Task: estimate the r²SCAN result for Cs4CaPb3Br12 (Im-3m, no. 229).
Answer: cell volume (Z = 2) 1633 Å³

Task: estimate the SevenNet-0 (machine-learned potential) result for MnAg3S4 (I-42m, no. 121).
Answer: cell volume (16 atoms) 356.8 Å³

Task: estimate the r²SCAN+rVV10 result for Mg3Mn2V2O8 (C2/m).
Answer: cell volume (30 atoms) 300.0 Å³

Q: What does r²SCAN+rVV10 give for Ag2Pb3Se4 (R-3m, no. 166)?
A: The cell volume (hexagonal axes) is 1422 Å³ and the number of formula units Z is 6.